Computed values

1. Ho$_{6}$CoTe$_{2}$ (P-62m): r²SCAN+rVV10 sizes of spin moments without 4f moments (with spin-orbit coupling, Co) 0.76 μB, net spin moment without 4f moments (with spin-orbit coupling) 1.72 μB per formula unit